monoclinic CuAu3Ge (P2_1/m) | r²SCAN | EFG Vzz (Cu): 1.32 ×10²¹ V/m² | EFG asymmetry parameter η at the Cu site: 0.41 | magnitude of CQ(Cu): 7.02 MHz | highest nuclear quadrupole resonance frequency of copper: 3.61 MHz | EFG Vzz (Ge): 3.20 ×10²¹ V/m² | EFG asymmetry parameter η at the Ge site: 0.66